| Crystal | Space group | Theory | DOS at EF with SOC [per eV per atom] | Binding energy per atom relative to free atoms (SOC included) [eV per atom] |
|---|---|---|---|---|
| Ni3 Pt1 | I4/mmm, tetragonal | r2SCAN | 1.18 | 4.80 |
| NbPt8Zn2 | C2/m | r2SCAN | 0.69 | 5.05 |